First-principles data

Crystal & Space group & System & Method & Remark & Result \\
\hline
rhombohedral Rb2Mg(CO3)2 & R-3m & - & r²SCAN & - & C–O nearest-neighbor distance 1.29 Å; Mg–O nearest-neighbor distance 2.11 Å; Rb–O nearest-neighbor distance 2.83 Å \\
orthorhombic CuBrCl & Cmc2_1 & - & r2SCAN+rVV10 & - & E_hull 5 meV/atom; atomisation energy per atom 2.92 eV atom⁻¹; mass per unit volume 4.27 g/cm^3 \\
V2WRe2 & R-3m & - & RPA@r2SCAN & - & formation energy from the elements -0.23 eV atom⁻¹ \\
cubic Li2CdSn & F-43m & - & r²SCAN & - & interband contribution to ε2 at 3 eV 32; interband contribution to ε2 at 5 eV 3.4 \\
Sr2AuZn4Sn3 & P-4m2 & - & r²SCAN & - & bare plasma frequency ωpl 4.28 eV; root-mean-square Fermi velocity 7.84 ×10⁵ m/s; product of electrical resistivity ρ and carrier mean free path λ 22.1 ×10⁻¹⁶ Ω m²; lowest free-carrier plasma energy 2.80 eV; largest principal plasma frequency 4.85 eV; resistivity scaling figure of merit ρλ for the best axis 17.2 ×10⁻¹⁶ Ω m² \\
tetragonal Sc11Ge10 & I4/mmm & temp. 300 K & r²SCAN & - & cubic-to-harmonic force ratio in percent at classical thermal displacements 17; percent of heat-carrying phonon scattering due to four-phonon processes 6; wave-like tunneling share of κL in percent 16 \\
rhombohedral KCa2NpO6 & R3 & - & r²SCAN & - & hole effective mass mh* in the (001) plane 4.8 mₑ; hole effective mass along [001] 4.9 mₑ \\
orthorhombic NbW3 & Immm & pressurized to 2 GPa & r²SCAN & - & lowest ω_opt(Γ) (< 0 if imaginary) 154.9 1/cm \\
monoclinic Hg2Ge2SeO & P2_1/m & - & TASK & - & calculated minimum direct band gap 0.975 eV \\
NiAl3O4(OH)4 & P-1 & - & r²SCAN & - & average volume per atom 8.0 A^3/atom \\
(10-12) trigonal Zr2CoCuSn2 surface & P3m1 & - & r²SCAN & on the Co side of (10−12), C next to Zr, H to Co and Zr & CH4 dissociation barrier relative to the adsorbed molecule at the r2SCAN level 0.60 eV; energy barrier for dissociating gaseous CH4 on the surface (r²SCAN) 0.273 eV; final-state energy for CH4 dissociation onto adjacent sites (r2SCAN) -0.69 eV; r²SCAN transition state energy for dissociative chemisorption of CH4 0.27 eV \\
orthorhombic CuCo3Sn2S8 & Imm2 & - & r²SCAN & - & rms atomic displacement of copper per Cartesian direction at 0 K 0.049 Å; rms atomic displacement of cobalt per Cartesian direction at 0 K 0.041 Å; rms atomic displacement of tin per Cartesian direction at 0 K 0.036 Å; rms atomic displacement of sulfur per Cartesian direction at 0 K 0.047 Å \\